First-principles data

We ran r²SCAN on tetragonal AlHf2W in P4/mmm and found that its interband ε2 (0.5 eV) is 25, its interband ε2 (0.75 eV) is 23, its interband ε2 (1 eV) is 19, its interband ε2 (1.25 eV) is 17, its interband ε2 (1.5 eV) is 17 and its interband ε2 (2 eV) is 19.